Task: estimate the MACE-MPA-0 (machine-learned potential) result for monoclinic Fe2CoPt2MnNi2 (C2/m).
Answer: cell volume 207.4 Å³ and number of atoms in the cell 16

Q: What does r2SCAN0 give for Na3MoO4Cl (P4/nmm)?
A: The cell volume (Z = 2) is 290.9 Å³ and the volume per atom is 16.16 Å³.

Q: What does HSE give for CuPS (Pnma)?
A: The cell volume (12 atoms) is 211.1 Å³ and the volume per atom is 17.59 Å³.

Task: estimate the MACE-MPA-0 (machine-learned potential) result for trigonal Ti2Ru (P-3m1).
Answer: cell volume 90.53 Å³ and number of formula units Z 2

Q: What does SevenNet-l3i5 (machine-learned potential) give for Rb2CaI3Cl (Immm)?
A: The cell volume is 629.2 Å³, the number of formula units Z is 2 and the volume per atom is 44.94 Å³.

Task: estimate the r2SCAN+D3(BJ) result for monoclinic BiSbTe3 (C2/m).
Answer: cell volume (20 atoms) 678.0 Å³ and volume per atom 33.90 Å³

Q: What does HSE give for triclinic BaCaSeS (P1)?
A: The cell volume is 353.1 Å³ and the number of atoms in the cell is 12.

Q: What does r²SCAN give for tetragonal Sr2HfPbO6 (P4/mmm)?
A: The cell volume is 145.0 Å³, the number of atoms in the cell is 10 and the volume per atom is 14.50 Å³.

Task: estimate the GGA-PBEsol result for orthorhombic K2Mg3GeP4 (C222).
Answer: cell volume 481.8 Å³ and number of atoms in the cell 20

Q: What does GGA-PBE give for orthorhombic NaTcO3 (Pnma)?
A: The cell volume is 226.6 Å³, the number of atoms in the cell is 20 and the volume per atom is 11.33 Å³.

Task: estimate the vdW-DF3-opt2 result for MoSn3S7Te (P3m1).
Answer: cell volume (Z = 1) 270.7 Å³

Task: estimate the r2SCAN+rVV10 result for monoclinic AgPd2Se4 (P2/m).
Answer: cell volume (14 atoms) 305.5 Å³ and volume per atom 21.82 Å³

Task: estimate the r²SCAN result for trigonal HgCdSTe (P3m1).
Answer: cell volume 122.0 Å³, number of atoms in the cell 4 and volume per atom 30.50 Å³

Q: What does Stillinger-Weber (force field) give for trigonal Hg4S3Se (P3m1)?
A: The cell volume is 206.7 Å³, the number of atoms in the cell is 8 and the volume per atom is 25.83 Å³.

Task: estimate the MACE-MPA-0 (machine-learned potential) result for rhombohedral AgBiSe2 (R-3m).
Answer: cell volume (hexagonal axes) 303.8 Å³, number of formula units Z 3 and volume per atom 25.32 Å³

Q: What does r²SCAN give for Fe2PdPt (P4/mmm)?
A: The cell volume is 55.20 Å³ and the number of formula units Z is 1.

Q: What does revPBE+D3 give for defect chalcopyrite ZnGa2S4 (I-4)?
A: The cell volume is 281.5 Å³ and the number of formula units Z is 2.

Q: What does PET-MAD-S 1.6 (machine-learned potential) give for trigonal Mg2Hg2Se3Te (P3m1)?
A: The cell volume is 237.8 Å³, the number of formula units Z is 1 and the volume per atom is 29.73 Å³.

Task: estimate the r²SCAN result for cubic silver(II) oxide (F-43m).
Answer: cell volume 125.8 Å³ and number of atoms in the cell 8

Q: What does GGA-PBEsol give for trigonal In5GaSb5As (P3m1)?
A: The cell volume (12 atoms) is 390.8 Å³.

Q: What does HSE give for monoclinic CsCuTe3 (C2/c)?
A: The cell volume is 743.6 Å³, the number of atoms in the cell is 20 and the volume per atom is 37.18 Å³.

Q: What does r²SCAN give for cubic IrCu (Pm-3m)?
A: The cell volume is 25.76 Å³ and the number of formula units Z is 1.

Q: What does LDA give for rhombohedral InGeSbTe4 (R3m)?
A: The cell volume (hexagonal axes) is 600.3 Å³ and the number of formula units Z is 3.

Q: What does GGA-PBEsol give for cubic silver (Im-3m)?
A: The cell volume (2 atoms) is 33.49 Å³.